formula	symmetry	functional	result
Bi3Sb2Se2	C2/m, monoclinic	PET-OMAD-S (machine-learned potential)	modulus of rigidity (Hill average) 12.27 GPa; VRH Young's modulus 33.66 GPa; ν_VRH 0.371; aggregate compressional wave velocity VP 2.763 km/s; transverse elastic wave velocity in the polycrystal 1.251 km/s; θD from elastic constants 133.5 K
InSb3S6	Cmc21, orthorhombic	r²SCAN+rVV10	monolayer EA 4.26 eV; out-of-plane distance between a layer's outermost nuclei 6.09 Å; centre-to-centre layer separation in the crystal 6.96 Å; distance of closest approach between atoms of different layers 3.35 Å